DFT results

Formula & Symmetry & System & Theory & Result \\
\hline
In$_3$TlS$_5$ & C2/m, #12 & at 300 K & r2SCAN & median speed of heat-carrying phonons along the highest-κ direction 1.2 km s⁻¹; median lifetime of the phonons responsible for heat conduction along the easiest heat-flow direction 1.7 ps \\
YSb$_3$S$_6$ & P2$_1$/m, #11 & at 300 K & r2SCAN+rVV10 & κ-weighted median phonon group velocity for transport along the least conductive direction 1.5 km s⁻¹; median lifetime of the phonons responsible for heat conduction along the hardest heat-flow direction 36 ps \\
Sm$_2$OSeF$_2$ & P6$_3$/m, #176 & at 600 K & r2SCAN & κ-weighted median phonon group velocity for transport along the least conductive direction 1.5 km s⁻¹; median lifetime of the phonons responsible for heat conduction along the hardest heat-flow direction 12 ps \\
Mn$_5$CoO$_{12}$ & C2/m, #12 & at 300 K & r2SCAN+U+rVV10 & median speed of heat-carrying phonons along the highest-κ direction 4.4 km s⁻¹; median lifetime of the phonons responsible for heat conduction along the easiest heat-flow direction 15 ps \\
CrBaP$_2$O$_7$ & P$\bar{1}$, #2 & at 600 K & r2SCAN+U & median speed of heat-carrying phonons along the highest-κ direction 1.9 km s⁻¹; median lifetime of the phonons responsible for heat conduction along the easiest heat-flow direction 0.99 ps \\
AlSe & P-6m2 & at 600 K & r2SCAN+rVV10 & κ-weighted median phonon group velocity for transport along the least conductive direction 1.5 km s⁻¹; median lifetime of the phonons responsible for heat conduction along the hardest heat-flow direction 28 ps \\
WOBr4 & I4 & at 600 K & r2SCAN+rVV10 & median speed of heat-carrying phonons along the highest-κ direction 3.2 km s⁻¹; median lifetime of the phonons responsible for heat conduction along the easiest heat-flow direction 1.7 ps \\
CrAlS$_3$ & Pnma, #62 & at 600 K & r2SCAN & median speed of heat-carrying phonons along the highest-κ direction 2.7 km s⁻¹; median lifetime of the phonons responsible for heat conduction along the easiest heat-flow direction 9.6 ps \\
CoP2O6 & C2/c & at 600 K & r2SCAN+U & κ-weighted median phonon group velocity for transport along the least conductive direction 2.0 km s⁻¹; median lifetime of the phonons responsible for heat conduction along the hardest heat-flow direction 3.5 ps \\
Ga2Te5 & C2/m & at 300 K & r2SCAN+rVV10 & median speed of heat-carrying phonons along the highest-κ direction 1.3 km s⁻¹; median lifetime of the phonons responsible for heat conduction along the easiest heat-flow direction 15 ps \\